## CsCl-type RuGa
r2SCAN meta-GGA results
density: 10.52 g/cm³
energy above competing phases: 7 meV/atom
cohesive energy: 4.88 eV/atom
states at Fermi level: 0.88 per eV per atom

## Mn4NbN4 (P-42m, no. 111)
r2SCAN meta-GGA results
density: 5.35 g/cm³
cohesive energy: 4.79 eV/atom
states at Fermi level: 0.243 per eV per atom

## CexLa1−xFe2P2 (x = 0.25) (I4/mmm, no. 139), chemically disordered alloy
r2SCAN meta-GGA results
density: 6.19 g/cm³

## ScZr3Ru4 (Im-3m, no. 229)
r2SCAN meta-GGA results
density: 8.78 g/cm³
energy above competing phases: 0 meV/atom
states at Fermi level: 0.26 per eV per atom

## orthorhombic cobalt diselenide (Pnnm, no. 58)
r2SCAN meta-GGA results
density: 6.90 g/cm³
energy above competing phases: -43 meV/atom
cohesive energy: 3.60 eV/atom
states at Fermi level: 0.29 per eV per atom
experiment: density = 7.23 g/cm³ (marcasite, from X-ray cell)

## Nb3Rh (Pm-3n), +0.5% uniaxial strain along [110]
r2SCAN meta-GGA results
density: 9.275 g/cm³
mean distance to the nearest neighbour: 2.649 Å
shortest distance from Nb to its first shell of neighbours: 2.572 Å
longest distance from Nb to its first shell of neighbours: 3.162 Å
mean transverse strain: -0.165 %

## mercury(II) chloride (Cmce, no. 64)
rev-vdW-DF2 results
density: 5.27 g/cm³
energy above competing phases: 9 meV/atom
experiment: HgCl2 (Pnma): density = 5.42 g/cm³ (293 K)

## CaTiRhAgBi3 (P4/nmm, no. 129)
r2SCAN meta-GGA results
density: 8.90 g/cm³
energy above competing phases: 180 meV/atom
cohesive energy: 3.49 eV/atom
states at Fermi level: 0.61 per eV per atom

## magnesium telluride (P4_2/mnm, no. 136), at 4 gigapascals
DFT (PBEsol) results
density: 5.244 g/cm³
mean distance to the nearest neighbour: 2.885 Å
shortest distance from Mg to its first shell of neighbours: 2.885 Å
longest distance from Mg to its first shell of neighbours: 2.887 Å
change in volume: -31.02 %
experiment: MgTe (wurtzite, P63mc) at ambient pressure: density = 3.85 g/cm³

## amorphous In35Sn27Ge23Zn15 oxide
r²SCAN+rVV10 results
remark: a learned potential made the glass
density: 6.074 g/cm³
Young's modulus: 104.541 GPa
mean coordination of the cations: 5.260
mean bond length: 2.042 Å
formation energy: -1.741 eV/atom

## rock-salt mercury polonide
r²SCAN+rVV10 results
density: 11.39 g/cm³
energy above competing phases: 58 meV/atom
cohesive energy: 1.57 eV/atom
states at Fermi level: 0.60 per eV per atom
experiment: density = 11.1 g/cm³ (halite type)

## La2RhIrGa4 (Amm2, no. 38)
r2SCAN meta-GGA results
remark: elastically unstable
density: 8.73 g/cm³

## amorphous 83TiO2·17Bi2O3
r²SCAN+rVV10 results
remark: a learned potential made the glass
density: 5.65 g/cm³

## a-CoFeB (atomic ratio Co:Fe:B = 66:7:27)
r2SCAN meta-GGA results
remark: a learned potential made the glass
density: 8.103 g/cm³
mean coordination: 12.005
mean bond length: 2.370 Å
formation energy: -0.009 eV/atom

## MgSb2Te4 (R-3m, no. 166)
rev-vdW-DF2 results
density: 5.92 g/cm³
energy above competing phases: 7 meV/atom

## V5Se2S6 (C2/m, no. 12)
r2SCAN meta-GGA results
density: 4.23 g/cm³
energy above competing phases: 5 meV/atom
cohesive energy: 4.70 eV/atom